Simulation summary

With r2SCAN+U, we obtain for CoCrO4·H2O (C2/c) a magnetic moment of 0.00 μB/formula unit.

Calculations on MnPt (P4/mmm) with vdW-DF-cx (remark: in its own antiferromagnetic order) yield a total magnetic moment of 0.00 μB/formula unit.

Calculations on KNaNpSe3 (P21/m) with r2SCAN+rVV10 yield a magnetic moment per formula unit of 0.00 μB.

Calculations on PbLa2O2 (I4/mmm) with r2SCAN+rVV10 yield a net moment of 0.00 μB per formula unit.

With r2SCAN+rVV10, we obtain for Ag9GaTe2S4 (P213) a total spin moment of 0.00 μB per formula unit.

With HSE06 hybrid DFT, we obtain for IrPtRu2Ni4Si4 (I4mm) (remark: another spin order may be lower) a net magnetic moment of 4.07 μB/formula unit.

With DFT (PBEsol), we obtain for SrMnBi2 (I-4m2) a net moment per formula unit of 0.00 μB.

Calculations on Cs2Mn3Cl12 (P-4m2) with DFT (PBE) yield a net magnetic moment of 11.71 μB/formula unit.

With r2SCAN meta-GGA, we obtain for Mg2CoCr3S8 (R-3m) a total magnetic moment per formula unit of 0.00 μB.

Calculations on Mn2Co4GeSb (P4/mmm) with WC (remark: doubtful: the smearing may have much effect on the result; another spin order may be lower) yield a net magnetic moment of 10.93 μB/formula unit.

With r2SCAN+rVV10, we obtain for KPdTlAs2 (Cmcm) a total spin moment per formula unit of 0.00 μB.

With r2SCAN meta-GGA, we obtain for InHf2N3 (P-3m1) a magnetic moment of 0.00 μB per formula unit.

Calculations on FeCu2Al2In2 (F222) with TM (remark: another spin order may be lower) yield a total spin moment of 1.60 μB per formula unit.

Calculations on LaBiOSe2 (P-3m1) with r2SCAN+rVV10 yield a net moment per formula unit of 0.00 μB.

Calculations on 1T-MnSe2 (P-3m1) with rev-vdW-DF2 yield a total spin moment per formula unit of 2.70 μB.

With DFT (PBEsol), we obtain for CrNbHfN3 (Imm2) (remark: another spin order may be lower) a magnetic moment of 1.92 μB per formula unit.